Calculated properties

crystal; method; clearing chemical potential [eV]; average surface stress [N/m]; phase-boundary distance [eV]; segregation energy E_seg [eV]
B incorporated in Si(001) at ε = +2.5% under As exposure with Δμ(As) = −0.66 eV; r2SCAN meta-GGA; -0.907; 1.99; 0.20; -0.453
Sn incorporated in Ge(001) at ε = −4% under Cl exposure with Δμ(Cl) = −0.2 eV; r2SCAN meta-GGA; -0.785; 0.237; 0.54; -0.377